{"compound": "RbCd2F6", "space_group": "P-31m", "method": "r²SCAN", "net magnetic moment μ [μB/atom]": 0.11}
{"compound": "yttrium niobate", "space_group": "C2/m", "method": "HISS", "m_e* [mₑ]": 1.14}